We ran r2SCAN on tetragonal Ti4MoIr5 (P4/mmm) and found that its mean interband ε2 from 800 to 2500 nm is 19.